{"formula": "orthorhombic Ba2 Ni1 S5 Zr1", "sg": "#36", "case": "600 K", "xc": "r2SCAN+rVV10", "median speed (heat carriers along the worst direction) [km/s]": 1.6, "median lifetime (heat carriers along the worst direction) [ps]": 8.2}
{"formula": "trigonal Ac1 O8 Rb3 V2", "sg": "#164", "xc": "r2SCAN", "electron density of states mass [m_e]": 2.8, "effective density of conduction states at 300 K [per cm³]": 1.2e+20, "distance to the next conduction band [eV]": 0.00, "hole mass [m_e]": 6.7, "hole density of states mass [m_e]": 17, "effective density of valence states at 300 K [per cm³]": 1.8e+21}
{"formula": "Ge3Si13", "sg": "R3m", "xc": "PBEsol", "hole mass (harmonic mean over directions) [m_e]": 0.191}
{"formula": "monoclinic Dy1 S6 Y3", "sg": "#11", "xc": "r2SCAN+rVV10", "volume [Å³/atom]": 21}
{"formula": "indium phosphide", "case": "complex of indium-site magnesium and a phosphorus vacancy", "xc": "HSE06", "remark": "shallow levels aren't counted", "highest stable charge [e]": 2, "lowest stable charge [e]": 0}
{"formula": "MgAgAs-type ErPdSb", "case": "300 K", "xc": "r2SCAN", "median free path (heat carriers) [nm]": 31, "median speed (heat carriers) [km/s]": 2.1, "median lifetime (heat carriers) [ps]": 15}
{"formula": "tetragonal Al1 Ge1 Ni6", "sg": "#123", "xc": "r2SCAN", "remark": "metallic, and in good metals electrons carry most of the heat", "bulk over shear modulus": 2.00, "longitudinal sound speed [km/s]": 6.39, "transverse sound speed [km/s]": 3.50, "mean sound speed [km/s]": 3.90, "Debye temperature [K]": 522, "minimum lattice thermal conductivity [W/(m K)]": 1.5}
{"formula": "orthorhombic Ba3 Sn5", "sg": "#63", "xc": "r2SCAN", "bulk modulus [GPa]": 32}
{"formula": "orthorhombic Eu1 O4 Se1", "sg": "#63", "xc": "r2SCAN", "site moments (Eu) [μB]": 6.72}
{"formula": "Sr4NiO6", "sg": "R-3c", "xc": "r2SCAN+U", "strongest infrared line [cm-1]": 457, "strongest infrared line's intensity [km/mol]": 1460, "total infrared intensity [km/mol]": 6241, "highest polar longitudinal frequency [cm-1]": 552}
{"formula": "tetragonal Al1 Mg3 Sc4", "sg": "#123", "case": "neutral aluminum-on-magnesium antisite (14-fold site), relative to the pure elements, supercell of 32 atoms", "xc": "PBEsol", "formation energy [eV]": -1.0}
{"formula": "monoclinic sulfur trioxide", "sg": "#14", "case": "+0.75% (001) biaxial strain", "xc": "HSE06+D3(BJ)", "remark": "without LO-TO splitting", "highest zone-center phonon frequency [cm-1]": 1563}